| crystal | symmetry | method | remark | result |
|---|---|---|---|---|
| Na$_{3}$FeSiO$_{4}$(BO$_{3}$) | P2$_{1}$/m | hybrid DFT (HSE06) | - | computed minimum direct energy gap 1.54 eV |
| LaZn$_{11}$ | I4$_{1}$/amd | DFT (r2SCAN) | - | bulk modulus 92 GPa |
| ScPd$_{2}$Au$_{2}$ | C2/m | DFT (r2SCAN) | - | density of states at the Fermi level with spin-orbit coupling 0.47 per eV per atom |
| CaRuP | P4/nmm | DFT (r2SCAN) | - | bulk modulus 68 GPa |
| CuBe2B | Pnma | DFT (r2SCAN) | - | computed bandgap 0.0 eV |
| Ir (111)/LaInO$_{3}$ (001) stack | - | r2SCAN+rVV10 | this method failed a lab check: a work of adhesion's change between two substrates | interface separation energy 1.99 J/m2; metal–substrate work of adhesion W$_{a}$ (not exceeding 2σ_metal) 1.99 J/m2; contact angle 108 deg |
| LaYO3/PbZr0.75Sn0.25O3 on PbZr0.75Sn0.25O3(001) | - | a dielectric-dependent hybrid with spin–orbit coupling | - | valence-band edge of LaYO$_{3}$ above that of PbZr$_{0.75}$Sn$_{0.25}$O$_{3}$ -0.654 eV; computed energy gap of LaYO$_{3}$ 6.831 eV; computed energy gap of PbZr$_{0.75}$Sn$_{0.25}$O$_{3}$ 3.600 eV |
| La$_{4}$HfN$_{5}$ | I4 | DFT (r2SCAN) | - | computed bandgap 0.0 eV |
| Co4RhAl5 | P4/mmm | DFT (r2SCAN) | - | formation energy -0.7 eV per atom |
| BaSr2CaSb2O | I4mm | r2SCAN+rVV10 shifted to the HSE06 gap | - | static index of refraction (electronic only) 2.75; high-frequency dielectric constant 7.54; real refractive index (589 nm) 3.20; static electronic birefringence 0.052; birefringence at a wavelength of 589 nm 0.016; lowest photon energy with direct absorption coefficient α$_{dir}$ ≥ 1 μm⁻¹ 1.50 eV |
| Pd$_{6}$Cu$_{2}$Sn | C2/m | DFT (r2SCAN) | - | EFG V$_{zz}$ (Cu) -1.37 ×10²¹ V/m²; Cu-site field-gradient asymmetry parameter 0.40; magnitude of e²qQ/h at the Cu site 7.30 MHz; highest nuclear quadrupole resonance frequency of copper 3.75 MHz; EFG V$_{zz}$ (Sn) -8.04 ×10²¹ V/m²; Sn-site field-gradient asymmetry parameter 0.20 |
| CaYRh$_{2}$Zn | Imm2 | DFT (r2SCAN) | - | rms displacement u$_{rms}$ of Ca along [100] at T = 298 K 0.099 Å; rms displacement of Ca along the b axis at 298 K 0.096 Å; square root of the c-axis mean-square displacement (MSD) of Ca at 298 K 0.094 Å; rms displacement u$_{rms}$ of Y along [100] at T = 298 K 0.094 Å; rms displacement of Y along the b axis at 298 K 0.095 Å; square root of the c-axis mean-square displacement (MSD) of Y at 298 K 0.096 Å |
| ZrV$_{2}$P | Cmcm | DFT (r2SCAN) | - | ħω_p 3.31 eV; RMS Fermi velocity 3.76 ×10⁵ m/s; product of resistivity and mean free path 17.5 ×10⁻¹⁶ Ω m²; lowest plasma frequency ω$_{p}$ 2.82 eV; largest principal plasma frequency 3.75 eV; ρ × λ (best axis) 14.7 ×10⁻¹⁶ Ω m² |
| Na$_{3}$Pa$_{2}$NpTe$_{6}$ | C2/m | r2SCAN+rVV10 | - | computed bandgap 0.0 eV |
| Pb$_{3}$SnTe$_{4}$ | R$\bar{3}$m | DFT-PBEsol | - | wavenumber of the lowest-lying optical phonon at the Brillouin zone centre (negative if imaginary) 39.48 cm⁻¹ |
| LiCmTe$_{2}$ | R$\bar{3}$m | r2SCAN+rVV10 | - | highest spin moment in any atom-centred sphere 6.83 Bohr magnetons |